hexagonal La2InCuSi2 (P-6m2)
functional: DFT (PBEsol)
remark: doubtful
Drude plasma energy (along c): 1.634 eV